DFT results

compound & space group & method & first-neighbor distance r(Ge–Ge) [Å] & nearest-neighbour bond length d(Zn–Ge) [Å] & nearest-neighbour bond length d(Ca–Ge) [Å] \\
\hline
CaZn4Ge3 & P4/mmm & DFT (r2SCAN) & 2.47 & 2.53 & 3.29 \\